YRh2In (space group Fm-3m) was studied in r2SCAN meta-GGA, where its Y-4d N(E_F) per eV per Y atom equals 0.23, its Rh-4d N(E_F) per eV per Rh atom equals 0.20, its In-5s N(E_F) per eV per In atom equals 0.004 and its In-5p N(E_F) per eV per In atom equals 0.27.

Within r2SCAN meta-GGA, ZrTiNb3 (space group Cmcm) is found to have a Zr-4d N(E_F) per eV per Zr atom of 1.39, a Ti-3d N(E_F) per eV per Ti atom of 1.44 and a Nb-4d N(E_F) per eV per Nb atom of 1.36.

Within r2SCAN meta-GGA, rhombohedral Zn8Pt6Mg (space group R-3, rhombohedral) is found to have a Pt-5d N(E_F) per eV per Pt atom of 0.23 and a Zn-3d N(E_F) per eV per Zn atom of 0.011.

hexagonal Ni5Lu (space group P6/mmm, hexagonal) was studied in r2SCAN meta-GGA, where its Lu-5d N(E_F) per eV per Lu atom equals 0.23, its Lu-4f N(E_F) per eV per Lu atom equals 0.003 and its Ni-3d N(E_F) per eV per Ni atom equals 0.70.

tetragonal Cu2SrSbAs (space group P4/nmm, tetragonal) was studied in r2SCAN meta-GGA, where its Sr-4d N(E_F) per eV per Sr atom equals 0.16, its Cu-3d N(E_F) per eV per Cu atom equals 0.19, its Sb-5s N(E_F) per eV per Sb atom equals 0.013, its Sb-5p N(E_F) per eV per Sb atom equals 0.60, its As-4s N(E_F) per eV per As atom equals 0.042 and its As-4p N(E_F) per eV per As atom equals 0.48.

Within r2SCAN meta-GGA, Pt4AgZn5 (space group P4/mmm) is found to have a Pt-5d N(E_F) per eV per Pt atom of 0.17, an Ag-4d N(E_F) per eV per Ag atom of 0.040 and a Zn-3d N(E_F) per eV per Zn atom of 0.007.

Within r2SCAN meta-GGA, monoclinic SnPd4Sb (space group C2/m, monoclinic) is found to have a Pd-4d N(E_F) per eV per Pd atom of 0.28, a Sn-5s N(E_F) per eV per Sn atom of 0.10, a Sn-5p N(E_F) per eV per Sn atom of 0.47, a Sb-5s N(E_F) per eV per Sb atom of 0.089 and a Sb-5p N(E_F) per eV per Sb atom of 0.50.

cubic Rh3SmC (space group Pm-3m, cubic) was studied in r2SCAN meta-GGA, where its Sm-5d N(E_F) per eV per Sm atom equals 0.020, its Rh-4d N(E_F) per eV per Rh atom equals 0.14 and its C-2p N(E_F) per eV per C atom equals 0.080.

Within r2SCAN meta-GGA, HfTi5Sn3 (space group P63/mcm) is found to have a Hf-5d N(E_F) per eV per Hf atom of 0.14, a Ti-3d N(E_F) per eV per Ti atom of 0.13, a Sn-5s N(E_F) per eV per Sn atom of 0.002 and a Sn-5p N(E_F) per eV per Sn atom of 0.015.

Ca2LaSnO (space group P4/mmm) was studied in r2SCAN meta-GGA, where its Ca-3d N(E_F) per eV per Ca atom equals 0.51, its La-5d N(E_F) per eV per La atom equals 1.43, its La-4f N(E_F) per eV per La atom equals 0.10, its Sn-5s N(E_F) per eV per Sn atom equals 0.009, its Sn-5p N(E_F) per eV per Sn atom equals 0.11 and its O-2p N(E_F) per eV per O atom equals 0.058.

Within r2SCAN meta-GGA, Y2HfPt2 (space group P4/mbm) is found to have an Y-4d N(E_F) per eV per Y atom of 0.96, a Hf-5d N(E_F) per eV per Hf atom of 0.97 and a Pt-5d N(E_F) per eV per Pt atom of 0.17.

rhombohedral Ni15Co2La2 (space group R-3m, rhombohedral) was studied in r2SCAN meta-GGA, where its La-5d N(E_F) per eV per La atom equals 0.29, its La-4f N(E_F) per eV per La atom equals 0.048, its Co-3d N(E_F) per eV per Co atom equals 1.21 and its Ni-3d N(E_F) per eV per Ni atom equals 0.84.

monoclinic Al2V5H2 (space group C2/m, monoclinic) was studied in r2SCAN meta-GGA, where its V-3d N(E_F) per eV per V atom equals 0.86, its Al-3p N(E_F) per eV per Al atom equals 0.11 and its H-1s N(E_F) per eV per H atom equals 0.011.

Within r2SCAN meta-GGA, monoclinic Sc6GeP2Se3 (space group C2/m, monoclinic) is found to have a Sc-3d N(E_F) per eV per Sc atom of 0.57, a Ge-4s N(E_F) per eV per Ge atom of 0.003, a Ge-4p N(E_F) per eV per Ge atom of 0.11, a P-3p N(E_F) per eV per P atom of 0.051 and a Se-4p N(E_F) per eV per Se atom of 0.064.

Within r2SCAN meta-GGA, tetragonal Zn5AuAg4 (space group P4/mmm, tetragonal) is found to have an Ag-4d N(E_F) per eV per Ag atom of 0.033, an Au-5d N(E_F) per eV per Au atom of 0.052 and a Zn-3d N(E_F) per eV per Zn atom of 0.004.

Within r2SCAN meta-GGA, hexagonal Rh2Mg3Sr (space group P6/mmm, hexagonal) is found to have a Sr-4d N(E_F) per eV per Sr atom of 0.34 and a Rh-4d N(E_F) per eV per Rh atom of 0.40.

CaFeCoAs2 (space group I-4m2) was studied in r2SCAN meta-GGA, where its Ca-3d N(E_F) per eV per Ca atom equals 0.24, its Fe-3d N(E_F) per eV per Fe atom equals 0.77, its Co-3d N(E_F) per eV per Co atom equals 0.74, its As-4s N(E_F) per eV per As atom equals 0.020 and its As-4p N(E_F) per eV per As atom equals 0.22.

hexagonal Ga2Pd3La (space group P6/mmm, hexagonal) was studied in r2SCAN meta-GGA, where its La-5d N(E_F) per eV per La atom equals 0.91, its La-4f N(E_F) per eV per La atom equals 0.072, its Pd-4d N(E_F) per eV per Pd atom equals 0.22, its Ga-4s N(E_F) per eV per Ga atom equals 0.044 and its Ga-4p N(E_F) per eV per Ga atom equals 0.31.

Within r2SCAN meta-GGA, rhombohedral Al6Au12Mn (space group R-3, rhombohedral) is found to have a Mn-3d N(E_F) per eV per Mn atom of 0.18, an Au-5d N(E_F) per eV per Au atom of 0.077 and an Al-3p N(E_F) per eV per Al atom of 0.38.

Within r2SCAN meta-GGA, monoclinic Al3Cu7La2 (space group P2/m, monoclinic) is found to have a La-5d N(E_F) per eV per La atom of 0.82, a La-4f N(E_F) per eV per La atom of 0.089, a Cu-3d N(E_F) per eV per Cu atom of 0.11 and an Al-3p N(E_F) per eV per Al atom of 0.52.

monoclinic Cu2NiY2 (space group C2/m, monoclinic) was studied in r2SCAN meta-GGA, where its Y-4d N(E_F) per eV per Y atom equals 0.82, its Ni-3d N(E_F) per eV per Ni atom equals 0.36 and its Cu-3d N(E_F) per eV per Cu atom equals 0.072.

Within r2SCAN meta-GGA, ScAuZn2 (space group F-43m) is found to have a Sc-3d N(E_F) per eV per Sc atom of 0.94, an Au-5d N(E_F) per eV per Au atom of 0.068 and a Zn-3d N(E_F) per eV per Zn atom of 0.009.

Within r2SCAN meta-GGA, tetragonal Ga4Sc4Y5 (space group I4/m, tetragonal) is found to have an Y-4d N(E_F) per eV per Y atom of 0.77, a Sc-3d N(E_F) per eV per Sc atom of 0.90, a Ga-4s N(E_F) per eV per Ga atom of 0.011 and a Ga-4p N(E_F) per eV per Ga atom of 0.28.

Within r2SCAN meta-GGA, Ba2SrGa2 (space group Immm) is found to have a Ba-5d N(E_F) per eV per Ba atom of 0.57, a Sr-4d N(E_F) per eV per Sr atom of 0.43, a Ga-4s N(E_F) per eV per Ga atom of 0.013 and a Ga-4p N(E_F) per eV per Ga atom of 0.47.